{"formula": "Sc2In2N", "sg": "R-3m", "xc": "r2SCAN meta-GGA", "energy above the convex hull [meV atom⁻¹]": 105, "cohesive energy [eV atom⁻¹]": 4.58, "total DOS at the Fermi energy [per eV per atom]": 0.57, "band value of the electronic specific heat coefficient [mJ/(mol K²)]": 6.70, "theoretical density [g/cm3]": 5.83}
{"formula": "MoAl", "sg": "Cm", "xc": "PBEsol+DMFT", "electronic heat capacity coefficient [mJ/(mol K²)]": 4.292}
{"formula": "CoNbTe5", "sg": "Cmcm", "xc": "r2SCAN+rVV10", "energy above the convex hull [meV atom⁻¹]": 29, "cohesive energy [eV atom⁻¹]": 3.78, "total DOS at the Fermi energy [per eV per atom]": 0.41, "band value of the electronic specific heat coefficient [mJ/(mol K²)]": 6.79, "theoretical density [g/cm3]": 7.21, "formation energy per atom including spin-orbit coupling [eV atom⁻¹]": -0.306}
{"formula": "Ba₂Zn₂As₃", "sg": "No. 12", "xc": "r2SCAN+rVV10", "vibrational entropy at 50 K [J/(mol K)]": 39.2, "vibrational entropy at 100 K [J/(mol K)]": 112.7, "vibrational entropy at 200 K [J/(mol K)]": 217.0, "vibrational entropy at 298 K [J/(mol K)]": 283.5, "vibrational entropy at 600 K [J/(mol K)]": 403.2, "vibrational entropy at 1000 K [J/(mol K)]": 492.1}
{"formula": "Mg₃Pt₂Ge₃", "sg": "No. 63", "xc": "r2SCAN meta-GGA", "energy above the convex hull [meV atom⁻¹]": 14, "cohesive energy [eV atom⁻¹]": 4.07, "total DOS at the Fermi energy [per eV per atom]": 0.29, "band value of the electronic specific heat coefficient [mJ/(mol K²)]": 5.52, "theoretical density [g/cm3]": 7.94, "formation energy per atom including spin-orbit coupling [eV atom⁻¹]": -0.541}
{"formula": "TaRhSn", "sg": "F-43m", "xc": "r2SCAN meta-GGA", "Cv (T = 50 K) [J/(mol K)]": 20.1, "Cv (T = 100 K) [J/(mol K)]": 48.3, "Cv (T = 200 K) [J/(mol K)]": 66.3, "Cv (T = 298 K) [J/(mol K)]": 70.8, "Cv (T = 600 K) [J/(mol K)]": 73.8, "Cv (T = 1000 K) [J/(mol K)]": 74.4}
{"formula": "YCu₂InO₄", "sg": "No. 164", "xc": "r2SCAN meta-GGA", "vibrational entropy at 50 K [J/(mol K)]": 20.8, "vibrational entropy at 100 K [J/(mol K)]": 60.8, "vibrational entropy at 200 K [J/(mol K)]": 135.2, "vibrational entropy at 298 K [J/(mol K)]": 194.4, "vibrational entropy at 600 K [J/(mol K)]": 317.6, "vibrational entropy at 1000 K [J/(mol K)]": 416.0}
{"formula": "MnVSe₄", "sg": "No. 10", "xc": "r2SCAN+rVV10", "energy above the convex hull [meV atom⁻¹]": 8, "cohesive energy [eV atom⁻¹]": 3.96, "total DOS at the Fermi energy [per eV per atom]": 0.36, "band value of the electronic specific heat coefficient [mJ/(mol K²)]": 5.10, "theoretical density [g/cm3]": 5.62}
{"formula": "Zr₄Mn₃Rh", "sg": "No. 47", "xc": "r2SCAN meta-GGA", "energy above the convex hull [meV atom⁻¹]": 115, "cohesive energy [eV atom⁻¹]": 4.94, "total DOS at the Fermi energy [per eV per atom]": 1.17, "band value of the electronic specific heat coefficient [mJ/(mol K²)]": 22.16, "theoretical density [g/cm3]": 7.20}
{"formula": "Nd2Zn6Ge3", "sg": "P-62m", "xc": "r2SCAN, quasi-harmonic to first order, at constant pressure, with the electrons' part, if any", "heat capacity at constant pressure at 300 K (r2SCAN) [J/(mol K)]": 272}
{"formula": "a-S₃₂Sb₄₀Se₂₈", "xc": "r2SCAN+rVV10", "remark": "a learned potential made the glass", "vibrational entropy S_vib at 300 K [k_B per atom]": 4.92, "zero-point energy (ZPE) [meV atom⁻¹]": 27.1}
{"formula": "Sr₂AgZn₄Al₃", "sg": "No. 115", "xc": "r2SCAN meta-GGA", "energy above the convex hull [meV atom⁻¹]": 58, "cohesive energy [eV atom⁻¹]": 2.57, "total DOS at the Fermi energy [per eV per atom]": 0.44, "band value of the electronic specific heat coefficient [mJ/(mol K²)]": 10.4, "theoretical density [g/cm3]": 4.94}
{"formula": "Sr4NiCoFe2O12", "sg": "Cm", "xc": "r2SCAN+U", "energy above the convex hull [meV atom⁻¹]": 47, "total DOS at the Fermi energy [per eV per atom]": 0.20, "band value of the electronic specific heat coefficient [mJ/(mol K²)]": 9.6, "theoretical density [g/cm3]": 5.68}
{"formula": "Nb₆VPt", "sg": "No. 200", "xc": "r2SCAN meta-GGA", "energy above the convex hull [meV atom⁻¹]": 20, "cohesive energy [eV atom⁻¹]": 6.36, "total DOS at the Fermi energy [per eV per atom]": 0.98, "band value of the electronic specific heat coefficient [mJ/(mol K²)]": 18.48, "theoretical density [g/cm3]": 9.63, "formation energy per atom including spin-orbit coupling [eV atom⁻¹]": -0.246}
{"formula": "ordered K₀.₂₅Li₀.₇₅BO₂", "sg": "No. 148", "xc": "r2SCAN meta-GGA", "vibrational entropy at 50 K [J/(mol K)]": 2.4, "vibrational entropy at 100 K [J/(mol K)]": 10.8, "vibrational entropy at 200 K [J/(mol K)]": 31.2, "vibrational entropy at 298 K [J/(mol K)]": 50.8, "vibrational entropy at 600 K [J/(mol K)]": 100.4, "vibrational entropy at 1000 K [J/(mol K)]": 145.6}
{"formula": "La₃Cu₂In", "sg": "No. 123", "xc": "r2SCAN meta-GGA", "energy above the convex hull [meV atom⁻¹]": 68, "cohesive energy [eV atom⁻¹]": 3.94, "total DOS at the Fermi energy [per eV per atom]": 0.80, "band value of the electronic specific heat coefficient [mJ/(mol K²)]": 11.40, "theoretical density [g/cm3]": 6.91}
{"formula": "Co4AlIn2Ge", "sg": "Pmmm", "xc": "PBEsol+DMFT", "electronic heat capacity coefficient [mJ/(mol K²)]": 49.264}
{"formula": "Pd₄Au₅", "sg": "No. 139", "xc": "r2SCAN meta-GGA", "energy above the convex hull [meV atom⁻¹]": 10, "cohesive energy [eV atom⁻¹]": 3.82, "total DOS at the Fermi energy [per eV per atom]": 0.41, "band value of the electronic specific heat coefficient [mJ/(mol K²)]": 8.73, "theoretical density [g/cm3]": 15.96, "formation energy per atom including spin-orbit coupling [eV atom⁻¹]": -0.110}
{"formula": "Y₂Ru₂Sn", "sg": "No. 71", "xc": "r2SCAN meta-GGA", "energy above the convex hull [meV atom⁻¹]": 46, "cohesive energy [eV atom⁻¹]": 5.32, "total DOS at the Fermi energy [per eV per atom]": 0.67, "band value of the electronic specific heat coefficient [mJ/(mol K²)]": 7.95, "theoretical density [g/cm3]": 7.71, "formation energy per atom including spin-orbit coupling [eV atom⁻¹]": -0.503}
{"formula": "V₆RuSi", "sg": "No. 200", "xc": "r2SCAN meta-GGA", "energy above the convex hull [meV atom⁻¹]": 33, "cohesive energy [eV atom⁻¹]": 5.27, "total DOS at the Fermi energy [per eV per atom]": 0.76, "band value of the electronic specific heat coefficient [mJ/(mol K²)]": 14.32, "theoretical density [g/cm3]": 6.91}
{"formula": "Pd₃Te₂", "sg": "No. 63", "xc": "r2SCAN meta-GGA", "vibrational entropy at 50 K [J/(mol K)]": 39.0, "vibrational entropy at 100 K [J/(mol K)]": 98.5, "vibrational entropy at 200 K [J/(mol K)]": 176.0, "vibrational entropy at 298 K [J/(mol K)]": 224.0, "vibrational entropy at 600 K [J/(mol K)]": 310.0, "vibrational entropy at 1000 K [J/(mol K)]": 373.5}
{"formula": "MnFe₂Ir₅", "sg": "No. 55", "xc": "r2SCAN meta-GGA", "energy above the convex hull [meV atom⁻¹]": 50, "cohesive energy [eV atom⁻¹]": 6.20, "total DOS at the Fermi energy [per eV per atom]": 0.65, "band value of the electronic specific heat coefficient [mJ/(mol K²)]": 12.32, "theoretical density [g/cm3]": 17.18, "formation energy per atom including spin-orbit coupling [eV atom⁻¹]": -0.178}
{"formula": "Ba6AsS3Br2", "sg": "C2/m", "xc": "r2SCAN+rVV10", "energy above the convex hull [meV atom⁻¹]": 4, "cohesive energy [eV atom⁻¹]": 4.57, "total DOS at the Fermi energy [per eV per atom]": 0.24, "band value of the electronic specific heat coefficient [mJ/(mol K²)]": 6.8, "theoretical density [g/cm3]": 4.65}
{"formula": "Bi₆WO₁₂", "sg": "No. 148", "xc": "r2SCAN+rVV10", "Cv (T = 50 K) [J/(mol K)]": 110, "Cv (T = 100 K) [J/(mol K)]": 218, "Cv (T = 200 K) [J/(mol K)]": 340, "Cv (T = 298 K) [J/(mol K)]": 397, "Cv (T = 600 K) [J/(mol K)]": 450, "Cv (T = 1000 K) [J/(mol K)]": 466}
{"formula": "Ag₇Co₃", "sg": "No. 12", "xc": "PBEsol+DMFT", "electronic heat capacity coefficient [mJ/(mol K²)]": 178.2}
{"formula": "BaNiAl₉", "sg": "No. 194", "xc": "r2SCAN meta-GGA", "energy above the convex hull [meV atom⁻¹]": 16, "cohesive energy [eV atom⁻¹]": 3.81, "total DOS at the Fermi energy [per eV per atom]": 0.32, "band value of the electronic specific heat coefficient [mJ/(mol K²)]": 8.2, "theoretical density [g/cm3]": 3.59}
{"formula": "In₄GaBi₂", "sg": "No. 65", "xc": "r2SCAN+rVV10", "energy above the convex hull [meV atom⁻¹]": 118, "cohesive energy [eV atom⁻¹]": 2.58, "total DOS at the Fermi energy [per eV per atom]": 0.44, "band value of the electronic specific heat coefficient [mJ/(mol K²)]": 7.21, "theoretical density [g/cm3]": 8.13, "formation energy per atom including spin-orbit coupling [eV atom⁻¹]": 0.085}
{"formula": "VFeCoGa", "sg": "F-43m", "case": "+1.6% uniaxial strain along [001]", "xc": "PBEsol+DMFT", "electronic heat capacity coefficient [mJ/(mol K²)]": 25.276}
{"formula": "NbMoPt₆", "sg": "No. 123", "case": "-1.5% biaxial strain in (001), no Poisson relaxation", "xc": "PBEsol+DMFT", "electronic heat capacity coefficient [mJ/(mol K²)]": 38.920}
{"formula": "Ti4Co4Ge7", "sg": "I4/mmm", "xc": "r2SCAN meta-GGA", "energy above the convex hull [meV atom⁻¹]": 16, "cohesive energy [eV atom⁻¹]": 4.76, "total DOS at the Fermi energy [per eV per atom]": 0.56, "band value of the electronic specific heat coefficient [mJ/(mol K²)]": 19.8, "theoretical density [g/cm3]": 7.55}
{"formula": "Mg₅RhAu₄", "sg": "No. 123", "xc": "r2SCAN meta-GGA", "energy above the convex hull [meV atom⁻¹]": 6, "cohesive energy [eV atom⁻¹]": 3.36, "total DOS at the Fermi energy [per eV per atom]": 0.28, "band value of the electronic specific heat coefficient [mJ/(mol K²)]": 6.6, "theoretical density [g/cm3]": 9.96, "formation energy per atom including spin-orbit coupling [eV atom⁻¹]": -0.602}
{"formula": "Zr₂NbCo₂", "sg": "No. 71", "xc": "PBEsol+DMFT", "electronic heat capacity coefficient [mJ/(mol K²)]": 10.810}